When Co on Ti's site in Sr6TiO8 (Fm-3m) is calculated with r2SCAN with HSE06 band edges (remark: further charges may be stable), the (-/2-) defect level above the top of the valence band is 2.85 eV, the (-/2-) defect level below the bottom of the conduction band is 1.90 eV and the (2-/3-) defect level above the top of the valence band is 4.45 eV.
We ran HSE06 on a sulfur dopant on a fluorine site in tilasite (CaMgAsO4F) (remark: further charges may be stable) and found that its (3+/+) defect level above the top of the valence band is 2.36 eV, its (3+/+) defect level below the bottom of the conduction band is 3.96 eV, its (+/0) defect level above the top of the valence band is 3.18 eV, its (+/0) defect level below the bottom of the conduction band is 3.13 eV, its (0/-) defect level above the top of the valence band is 3.97 eV and its (0/-) defect level below the bottom of the conduction band is 2.35 eV.
When an antimony-site vacancy in half-Heusler NiYSb is calculated with DD-RSH-CAM, the (+/0) defect level above the top of the valence band is 0.16 eV and the (+/0) defect level below the bottom of the conduction band is 0.03 eV.
We ran HSE06 on an interstitial hydrogen atom in ordered BeTe0.6Se0.4 (No. 119) and found that its (+/-) defect level above the top of the valence band is 0.89 eV and its (+/-) defect level below the bottom of the conduction band is 1.77 eV.
We ran HSE06 on Ni on Ge's site in K2GeAs2 (Ibam) and found that its (0/-) defect level above the top of the valence band is 0.89 eV, its (0/-) defect level below the bottom of the conduction band is 0.68 eV, its (-/2-) defect level above the top of the valence band is 1.23 eV and its (-/2-) defect level below the bottom of the conduction band is 0.34 eV.
When Cl on Se's site in Rb3GePSe7 (P-1) (site 2i at 0.47 0.48 0.7) is calculated with r2SCAN+rVV10 with HSE06 band edges, the (0/-) defect level above the top of the valence band is 1.32 eV and the (0/-) defect level below the bottom of the conduction band is 1.18 eV.
We ran r2SCAN with HSE06 band edges on a beryllium dopant on a boron site in neodymium metaborate (No. 15) (on the 4e position, fractional coordinates 0, 0.78, 0.25) (remark: further charges may be stable; 4f levels left out) and found that its (0/-) defect level above the top of the valence band is 1.33 eV and its (0/-) defect level below the bottom of the conduction band is 6.05 eV.
When S on N's site in wurtzite InN (P63mc) is calculated with r2SCAN with HSE06 band edges (remark: further charges may be stable; Its formation energy is below zero at every Fermi level, so either the crystal takes up this defect in bulk, or a competing phase that would limit it isn't listed), the (+/0) defect level above the top of the valence band is 0.67 eV and the (+/0) defect level below the bottom of the conduction band is 0.00 eV.